Calculated properties

HSE06 gives AlNb2C in R-3m, rhombohedral a unit cell volume (hexagonal axes) of 175.8 Å³, a number of formula units Z of 3 and a volume per atom of 14.65 Å³. PBEsol predicts that Na3InO2 in Pmmm, orthorhombic has a unit cell volume of 103.2 Å³, a number of formula units Z of 1 and a volume per atom of 17.20 Å³. PET-OMat-S+D3(BJ) (machine-learned potential) predicts that Hg4SSeTe2 in Ama2 has a unit cell volume of 1001 Å³ and a number of atoms in the cell of 32. MACE-MPA-0 (machine-learned potential) gives NiPt5Si3 in Amm2, orthorhombic a unit cell volume (18 atoms) of 259.4 Å³. r²SCAN+D3(BJ) gives SbAsO3 in P2_1/c, monoclinic a unit cell volume (20 atoms) of 320.4 Å³. r²SCAN+rVV10 gives AuRbBr3 in C2/m, monoclinic a unit cell volume of 651.2 Å³ and a number of formula units Z of 4. r²SCAN+U+rVV10 predicts that V(AsO4)F in P41 has a unit cell volume (28 atoms) of 349.7 Å³. HSE06 gives HgF2 (mercury difluoride) in Fm-3m, cubic a unit cell volume of 172.3 Å³ and a number of formula units Z of 4. PBEsol gives BiMgRb in P4/nmm, tetragonal a unit cell volume of 210.6 Å³, a number of atoms in the cell of 6 and a volume per atom of 35.11 Å³. r2SCAN gives SnPdRhHf in F-43m, cubic a unit cell volume of 275.7 Å³ and a number of formula units Z of 4. r2SCAN predicts that NiAs-type SnPt has a unit cell volume (4 atoms) of 81.16 Å³. PBEsol gives zinc-blende GaSb in F-43m a unit cell volume (8 atoms) of 228.4 Å³ and a volume per atom of 28.55 Å³. LDA gives wurtzite gallium mononitride a unit cell volume (4 atoms) of 44.32 Å³. r2SCAN gives Cd2Si2P3Sb in C2 a unit cell volume of 372.0 Å³ and a number of formula units Z of 2. r2SCAN gives GaPt2Sc2 in Immm, orthorhombic a unit cell volume of 181.5 Å³, a number of formula units Z of 2 and a volume per atom of 18.15 Å³. MACE-MPA-0 (machine-learned potential) predicts that GaAlHgS4 in P2, monoclinic has a unit cell volume of 331.2 Å³ and a number of atoms in the cell of 14.